Simulation summary

Task: estimate the MACE-MPA-0 (machine-learned potential) result for tetragonal ZrRuNiSi<sub>2</sub> in I-4m2.
Answer: unit cell volume (Z = 2) 147.3 Å³

Q: What does SevenNet-l3i5 (machine-learned potential) give for Ba2SnTeS6 in Pmn21?
A: The unit cell volume (Z = 2) is 550.7 Å³.